First-principles data

r2SCAN predicts that MnCN$_{2}$ (R$\bar{3}$m, no. 166) has a one-dimensional rms displacement of Mn atoms at 298 K of 0.087 Å, a one-dimensional rms displacement of C atoms at 298 K of 0.084 Å and a one-dimensional rms displacement of N atoms at 298 K of 0.096 Å.